Calculated properties

| crystal | space group | theory | result |
|---|---|---|---|
| PtFeCo₃Ni₃ | P4mm | r2SCAN+rVV10 | cell volume V (Z = 1) 90.98 Å³ |
| PdSi | F-43m | PET-OMat-S (machine-learned potential) | cell volume 162.0 Å³; number of formula units Z 4; volume per atom 20.24 Å³ |
| WSi3C4 | P3m1 | GFN1-xTB (tight binding) | unit cell volume (Z = 1) 95.07 Å³; volume per atom 11.88 Å³ |
| Ce₄Mn₄SiGe₃ | I4mm | DFT (PBEsol) | unit cell volume 442.2 Å³; number of formula units Z 2 |
| Ca₃Hf₂NbN₆ | C2/m | DFT (r2SCAN) | volume of the unit cell 303.4 Å³; number of formula units Z 2 |
| B20 NiSi | P2₁3 | SevenNet-l3i5 (machine-learned potential) | cell volume (8 atoms) 91.74 Å³; volume per atom 11.47 Å³ |
| Pd₅Se₂ | C2/c | DFT (r2SCAN) | cell volume 459.8 Å³; number of formula units Z 4 |
| TiNbC2 | P4/mmm | DFT (PBEsol) | volume of the unit cell 41.99 Å³; number of formula units Z 1; volume per atom 10.50 Å³ |
| akimotoite (MgSiO₃) | R-3 | SevenNet-0 (machine-learned potential) | unit-cell volume (hexagonal axes, Z = 6) 272.3 Å³ |
| PtZn | Pmmn | r2SCAN+SOC | volume of the conventional unit cell 57.94 Å³; number of formula units Z 2; volume per atom 14.49 Å³ |
| Mg8CdMo15O32 | Cm | r2SCAN+U | unit cell volume 1362 Å³; number of atoms in the cell 112 |
| BaSrO₂ | R-3m | DFT (r2SCAN) | unit-cell volume (hexagonal axes, 12 atoms) 229.9 Å³ |
| cubic PbTiO₃ | - | AM05 | volume of the unit cell 60.95 Å³; number of atoms in the cell 5 |
| Pb₂FeH₆ | Fm-3m | SCAN | unit cell volume (36 atoms) 392.1 Å³ |
| BiMg₂Se₃F | P2₁/c | r2SCAN+rVV10 | unit cell volume 601.4 Å³; number of atoms in the cell 28 |
| MgZnBe₂Te₄ | I-4 | r2SCAN+rVV10 | unit-cell volume 421.8 Å³; number of formula units Z 2 |